First-principles data

Q: What does r²SCANh give for Ge5 O24 Zn12 Zr1 (No. 1)?
A: The formation energy from the elements is -1.9 eV per atom.

Task: estimate the AM05 result for Au3 Pd1 Zr2 (No. 99).
Answer: formation energy from the elements -0.7 eV per atom

Q: What does r²SCAN+rVV10 give for Ce1 Pu1 Se4 Tl2 (No. 10)?
A: The formation energy from the elements is -1.5 eV per atom.

Q: What does MACE-MPA-0 (machine-learned potential) give for Cu2 Ga1 O2 Se2 Y1 (No. 99)?
A: The formation energy from the elements is -1.3 eV per atom.

Task: estimate the r²SCAN+U+rVV10 result for Bi1 Cl8 Fe2 (No. 12).
Answer: formation energy from the elements -1.0 eV per atom

Q: What does r²SCAN give for Mg1 Mn8 O30 Si10 (No. 1)?
A: The formation energy from the elements is -2.6 eV per atom.

Task: estimate the r²SCAN+rVV10 result for AgGeF6 (C2/m).
Answer: formation energy from the elements -2.1 eV per atom

Q: What does GGA-PBEsol give for SiZrTi2O8 (P422)?
A: The formation energy from the elements is -2.8 eV per atom.

Q: What does mBEEF give for C4 Mo1 Nb1 W2 (No. 35)?
A: The formation energy from the elements is -0.1 eV per atom.

Task: estimate the r²SCAN result for Al1 Cr4 Nb5 (No. 123).
Answer: formation energy from the elements 0.1 eV per atom

Task: estimate the TPSS result for Au2 Nb1 Ta1 (No. 123).
Answer: formation energy from the elements -0.1 eV per atom

Task: estimate the BLYP result for Bi2 Cs2 Lu2 S1 (No. 139) (remark: doubtful: it includes the strain energy of another functional's geometry).
Answer: formation energy from the elements -1.1 eV per atom

Q: What does vdW-DF3-opt2 give for C3 Nb4 S2 (No. 164)?
A: The formation energy from the elements is -0.8 eV per atom.

Task: estimate the HSE result for Ba1 Ca4 Se1 Sr1 Te5 (No. 12) (m/n superlattice, m = 2, n = 2).
Answer: formation energy from the elements -1.9 eV per atom

In experiments on Na2MoO4 (Fd-3m), the formation enthalpy is -1534.3 kJ/mol (cubic, 298 K).
Task: estimate the rev-vdW-DF2 result for Na2MoO4 (Fd-3m).
Answer: formation energy from the elements -2.2 eV per atom

Task: estimate the r²SCAN result for La4 Ni3 Zn1 (No. 25).
Answer: formation energy from the elements -0.3 eV per atom

Q: What does HSE give for Al1 Ba2 Ga1 Pb2 Zn4 (No. 38)?
A: The formation energy from the elements is -0.3 eV per atom.

Task: estimate the r²SCAN+rVV10 result for In1 La1 O1 (No. 129).
Answer: formation energy from the elements -2.3 eV per atom

Task: estimate the r²SCAN+rVV10 result for Hg1 Te2 Zn1 (No. 31).
Answer: formation energy from the elements -0.3 eV per atom

Q: What does HSE give for C4 Ca3 Co1 (No. 12)?
A: The formation energy from the elements is 0.0 eV per atom.

Q: What does r²SCAN give for Sc4Rh3 (Cmmm) (no spin)?
A: The formation energy from the elements is -0.9 eV per atom.

Task: estimate the mBEEF result for SnSi3Ge4 (R3m) (remark: doubtful: it includes the strain energy of another functional's geometry).
Answer: formation energy from the elements 0.1 eV per atom

Task: estimate the r²SCAN result for Y2IrGa2 (C2/m).
Answer: formation energy from the elements -0.9 eV per atom

Task: estimate the GGA-PBEsol result for Cs1 K1 Te1 (No. 216).
Answer: formation energy from the elements -1.0 eV per atom

Q: What does r²SCAN give for Bi2 Li1 Y1 (No. 129)?
A: The formation energy from the elements is -0.7 eV per atom.

Task: estimate the r²SCAN result for Au4 Pd2 Ti1 (No. 12).
Answer: formation energy from the elements -0.3 eV per atom

Task: estimate the r²SCAN result for Hf3 Na4 S8 U1 (No. 166).
Answer: formation energy from the elements -1.7 eV per atom

Q: What does GGA-PBEsol give for B1 Na1 O4 Ti1 (No. 82)?
A: The formation energy from the elements is -2.7 eV per atom.

Q: What does r²SCAN give for Cu1 Mn1 S4 Ti1 (No. 74)?
A: The formation energy from the elements is -1.1 eV per atom.

Q: What does r²SCAN give for TiTa3Re4 (Im-3m)?
A: The formation energy from the elements is -0.5 eV per atom.

Task: estimate the N12 result for Co1 F6 Sn1 (No. 148) (remark: doubtful: the run may have ended in a false, metastable or unconverged electronic or spin state).
Answer: formation energy from the elements -2.3 eV per atom

Task: estimate the optPBE-vdW result for Co1 Cu2 (No. 164).
Answer: formation energy from the elements 0.2 eV per atom